{"compound": "orthorhombic perovskite yttrium scandate", "method": "DFT (PBE)", "computed Eg^dir [eV]": 4.49}
{"compound": "ThMg2C2", "space_group": "P-3m1", "method": "r2SCAN meta-GGA", "computed Eg^dir [eV]": 1.24}
{"compound": "NaTlO2", "space_group": "R-3m", "method": "HSE06 hybrid DFT", "computed Eg^dir [eV]": 1.95}
{"compound": "AgAl5S8", "space_group": "F-43m", "method": "HSE06 hybrid DFT", "computed Eg^dir [eV]": 2.43}
{"compound": "Ir2S2BrCl", "space_group": "Pmm2", "method": "HSE06 hybrid DFT", "computed Eg^dir [eV]": 1.17}
{"compound": "BaMg2P2", "space_group": "P-3m1", "method": "HSEsol", "computed Eg^dir [eV]": 2.43, "volumetric mass density [g cm⁻³]": 3.36, "signed distance to the hull of all other phases (positive above) [meV atom⁻¹]": -120}
{"compound": "Hg2O (mercury(I) oxide)", "space_group": "C2/c", "method": "HSE06 hybrid DFT", "computed Eg^dir [eV]": 1.77}
{"compound": "Mg4H7F", "space_group": "Cm", "method": "HSE06 hybrid DFT", "computed Eg^dir [eV]": 5.94, "volumetric mass density [g cm⁻³]": 1.08}
{"compound": "Mg5Sb2Te2", "space_group": "P-3m1", "method": "rev-vdW-DF2", "computed Eg^dir [eV]": 1.00}
{"compound": "Cs2Li3I5", "space_group": "C2/m", "method": "HSE06 hybrid DFT", "computed Eg^dir [eV]": 4.96}
{"compound": "K2CuNbS4", "space_group": "Fddd", "method": "r2SCANh", "computed Eg^dir [eV]": 2.78, "volumetric mass density [g cm⁻³]": 2.84, "signed distance to the hull of all other phases (positive above) [meV atom⁻¹]": 9}
{"compound": "Sr2NbMoO6", "space_group": "I4/m", "method": "r2SCAN meta-GGA", "computed Eg^dir [eV]": 0.72}
{"compound": "double perovskite La2ZnPtO6", "method": "DFT (PBE)", "computed Eg^dir [eV]": 1.61}
{"compound": "AgCaPO4", "space_group": "P3m1", "method": "HSE06 hybrid DFT", "computed Eg^dir [eV]": 4.32}
{"compound": "KSeO2F (potassium fluoroselenite)", "space_group": "Pc", "method": "HSE06 hybrid DFT", "computed Eg^dir [eV]": 3.97}
{"compound": "Pb2TeI2", "space_group": "P-3m1", "method": "HSE06 hybrid DFT", "computed Eg^dir [eV]": 1.99}